First-principles data

- Ni4CoGeO8 (#216): r2SCAN+U G 87 GPa, Young's modulus 227 GPa
- MnRuRhGe (#216): DFT (r2SCAN) G 104 GPa, Young's modulus 268 GPa, Poisson ratio (ν) 0.30, volumetric mass density 10.2 g cm⁻³, hydrostatic bulk modulus 220 GPa, universal anisotropy index A^U 0.08
- orthorhombic-I titania: DFT (r2SCAN) G 120 GPa, Young's modulus 310 GPa [observed: TiO2 (phase not stated): Young's modulus 290 GPa (ceramic); TiO2 (rutile, P42/mnm): shear modulus 113.6 GPa (298 K)]
- Fe5Ir3 (#123): DFT (r2SCAN) G 82 GPa, Young's modulus 219 GPa
- Sc4CoPd2 (R-3m): DFT (r2SCAN) G 39.8 GPa, Young's modulus 104 GPa, Poisson ratio (ν) 0.31, volumetric mass density 5.59 g cm⁻³, hydrostatic bulk modulus 91.6 GPa, universal anisotropy index A^U 0.64
- SrNi6P2 (Cmmm): DFT (r2SCAN) G 33.0 GPa, Young's modulus 89.1 GPa, Poisson ratio (ν) 0.35, volumetric mass density 6.59 g cm⁻³, hydrostatic bulk modulus 92.2 GPa, universal anisotropy index A^U 11
- LaNbPt2Sn2 (Pmn21): DFT (r2SCAN) G 47.9 GPa, Young's modulus 126 GPa, Poisson ratio (ν) 0.31, volumetric mass density 10.1 g cm⁻³, hydrostatic bulk modulus 112 GPa, universal anisotropy index A^U 0.14
- LaAg2Sb2 (#63): r2SCAN+rVV10 G 31 GPa, Young's modulus 80 GPa